DFT results

Task: estimate the r2SCAN+rVV10 result for LaGaBi2 (space group P6/mmm).
Answer: states at Fermi level with spin-orbit coupling 0.28 per eV per atom

Q: What does HSE06 with spin–orbit coupling give for hole-type charge carriers in SnK2O2 (space group P2_12_12_1, orthorhombic)?
A: The highest power factor over relaxation time (300 K) is 4.9 ×10¹⁰ W/(m K² s), the highest power factor over relaxation time (600 K) is 10 ×10¹⁰ W/(m K² s) and the highest power factor over relaxation time (900 K) is 13 ×10¹⁰ W/(m K² s).

Task: estimate the DFT-r2SCAN result for Nb5Te (space group Cmmm, orthorhombic).
Answer: plasma frequency 3.86 eV, rms Fermi velocity 4.08 ×10⁵ m/s, resistivity times mean free path 14.4 ×10⁻¹⁶ Ω m², lowest plasma frequency 3.62 eV, highest plasma frequency 4.16 eV and resistivity times mean free path along best axis 12.9 ×10⁻¹⁶ Ω m²

Task: estimate the HSE06 with spin–orbit coupling result for conduction-band electrons in ordered Hg0.5Zn0.5Te (space group P-4m2, tetragonal).
Answer: Seebeck coefficient at 300 K (doping 1e+18 per cm³) -155 μV/K and Seebeck coefficient at 300 K (doping 1e+19 per cm³) -48 μV/K